Simulation summary

crystal	symmetry	case	functional	result	measured
Cu<sub>2</sub>LuNaP<sub>2</sub>	P-3m1	-	DFT-r2SCAN	energy above hull 0.0 meV/atom; cohesive energy 4.15 eV/atom; states at Fermi level 0.11 per eV per atom; unenhanced Sommerfeld coefficient 1.56 mJ/(mol K²); density 6.14 g/cm³	-
Pt<sub>2</sub>Ir<sub>2</sub>La<sub>3</sub>Si<sub>4</sub>	Immm	-	DFT-r2SCAN	energy above hull 0.0 meV/atom; cohesive energy 6.30 eV/atom; states at Fermi level 0.60 per eV per atom; unenhanced Sommerfeld coefficient 15.5 mJ/(mol K²); density 9.89 g/cm³; formation energy with spin-orbit coupling -1.196 eV/atom	-
SrNiGe2	Cmcm	-	DFT-r2SCAN	energy above hull 0.0 meV/atom; cohesive energy 4.10 eV/atom; states at Fermi level 0.51 per eV per atom; unenhanced Sommerfeld coefficient 4.80 mJ/(mol K²); density 6.13 g/cm³	-
4H-SiC	-	at 7.5 GPa	DFT-r2SCAN	lowest optical phonon at the zone centre (negative if imaginary) 200.6 cm⁻¹; mean linear thermal expansion coefficient at 300 K 1.891 10⁻⁶/K; thermal expansion coefficient across the c axis at 300 K 1.853 10⁻⁶/K; thermal expansion coefficient along the c axis at 300 K 1.967 10⁻⁶/K; mean Grüneisen parameter at 300 K 0.679; heat capacity at constant pressure at 300 K 25.82 J/(mol K)	SiC (4H, P63mc) at ambient pressure: linear thermal expansion coefficient = 4 10⁻⁶/K, linear thermal expansion coefficient = 4.2 10⁻⁶/K (in the basal plane), linear thermal expansion coefficient = 4.68 10⁻⁶/K (along c), heat capacity = 28 J/(mol K); SiC (phase not stated) at ambient pressure: Grüneisen parameter = 0.76 (high-temperature value, thermal expansion)
Zn<sub>2</sub>AgIr	P4/mmm	-	DFT-r2SCAN	energy above hull 56 meV/atom; cohesive energy 3.40 eV/atom; states at Fermi level 0.25 per eV per atom; unenhanced Sommerfeld coefficient 2.40 mJ/(mol K²); density 12.53 g/cm³; formation energy with spin-orbit coupling -0.155 eV/atom	-
SrMg2Pt	Cmcm	-	DFT-r2SCAN	isochoric heat capacity (50 K) 37.6 J/(mol K); isochoric heat capacity (100 K) 68.4 J/(mol K); isochoric heat capacity (200 K) 89.2 J/(mol K); isochoric heat capacity (298 K) 94.8 J/(mol K); isochoric heat capacity (600 K) 98.4 J/(mol K); isochoric heat capacity (1000 K) 99.2 J/(mol K)	-
NpU<sub>3</sub>Tl<sub>3</sub>S<sub>8</sub>	R-3m	-	r2SCAN+rVV10	energy above hull 53 meV/atom; cohesive energy 5.10 eV/atom; states at Fermi level 0.23 per eV per atom; unenhanced Sommerfeld coefficient 8.1 mJ/(mol K²); density 7.10 g/cm³; formation energy with spin-orbit coupling -1.399 eV/atom	-
La2YPt2	P4/mbm	-	DFT-r2SCAN	energy above hull 54 meV/atom; cohesive energy 5.71 eV/atom; states at Fermi level 1.06 per eV per atom; unenhanced Sommerfeld coefficient 12.50 mJ/(mol K²); density 9.61 g/cm³; formation energy with spin-orbit coupling -1.020 eV/atom	-